DFT results

Crystal	Space group	Case	Method	Result	measured
B2 cobalt aluminide	-	under 5 GPa pressure	DFT (r2SCAN)	density of states N(E) averaged over approximately EF ± 0.2 eV 0.340 states/eV per atom; average band velocity magnitude at EF 3.379 10⁵ m/s; Drude plasma energy ħω_p averaged over directions 3.855 eV; directionally averaged resistivity–mean free path product 19.32 10⁻¹⁶ Ω m²	-
tetragonal vanadium pentoxide (V2O5)	P4/n	-	r²SCAN, of the electrons alone, at long wavelengths	refractive index 2.319; birefringence 0.511	V2O5 (Pmmn): refractive index = 2.42
Li2SnBi	P4/mmm	-	r²SCAN+rVV10, for the best-conducting or the mean polarisation	lowest plasmon energy ħω_p (highest-conductivity or averaged polarization) 12.97 eV	-
beta-tellurium trioxide	-	-	r²SCAN+rVV10, averaged at 300 K	⟨mh*⟩ 3.24 m₀	-